Simulation summary

Task: estimate the r2SCANh result for Ca6TiO8 (space group Fm-3m).
Answer: unit cell volume (Z = 4) 831.0 Å³